Calculated properties

* FeSi3 (space group P2/m): PET-MAD, harmonic, on a structure that the potential relaxed and DFT didn't ratio of the lowest phonon gap's upper edge to its lower (1 if there is no gap) by a learned potential 1, zero-point energy by a learned potential 54.6 meV per atom, vibrational entropy at 298 K by a learned potential 79.6 J/(mol K)
* BaNi5Ge3 (space group Cmcm): a learned potential, harmonic, on a structure that the potential relaxed and DFT didn't ratio of the lowest phonon gap's upper edge to its lower (1 if there is no gap) by a learned potential 1, zero-point energy by a learned potential 32.5 meV per atom, vibrational entropy at 298 K by a learned potential 289.8 J/(mol K)
* YHfGe2N5 (space group Pnma): PET-MAD, harmonic, on a structure that the potential relaxed and DFT didn't ratio of the lowest phonon gap's upper edge to its lower (1 if there is no gap) by a learned potential 1, zero-point energy by a learned potential 74.7 meV per atom, vibrational entropy at 298 K by a learned potential 157.5 J/(mol K)
* PtIn2GeS5 (space group P-1): PET-MAD, harmonic, on a structure that the potential relaxed and DFT didn't ratio of the lowest phonon gap's upper edge to its lower (1 if there is no gap) by a learned potential 1.02, zero-point energy by a learned potential 37.7 meV per atom, vibrational entropy at 298 K by a learned potential 276.3 J/(mol K)
* SrTi3Ag5 (space group Cmcm): PET-MAD, harmonic, on a structure that the potential relaxed and DFT didn't ratio of the lowest phonon gap's upper edge to its lower (1 if there is no gap) by a learned potential 1, zero-point energy by a learned potential 25.3 meV per atom, vibrational entropy at 298 K by a learned potential 354.6 J/(mol K)
* Na8GdGa6Ge5O24(CH4)(BH4) (space group P2): a learned potential, harmonic, on a structure that the potential relaxed and DFT didn't ratio of the lowest phonon gap's upper edge to its lower (1 if there is no gap) by a learned potential 1.12, zero-point energy by a learned potential 97.5 meV per atom, vibrational entropy at 298 K by a learned potential 1118 J/(mol K)
* MgAl2TiO6 (space group P6_3mc): PET-MAD, harmonic, on a structure that the potential relaxed and DFT didn't ratio of the lowest phonon gap's upper edge to its lower (1 if there is no gap) by a learned potential 1, zero-point energy by a learned potential 81.7 meV per atom, vibrational entropy at 298 K by a learned potential 133 J/(mol K)
* Al2WO5 (space group P2_1/c): PET-MAD, harmonic, on a structure that the potential relaxed and DFT didn't ratio of the lowest phonon gap's upper edge to its lower (1 if there is no gap) by a learned potential 1, zero-point energy by a learned potential 82.0 meV per atom, vibrational entropy at 298 K by a learned potential 108.0 J/(mol K)